Compound & Symmetry & Method & Result \\
\hline
PtCdIn & F$\bar{4}$3m, cubic & r2SCAN meta-GGA & magnetic moment per atom 0.0 μB/atom \\
ThTi2N4 & Pbcn & r2SCAN meta-GGA & calculated minimum direct energy gap 2.15 eV \\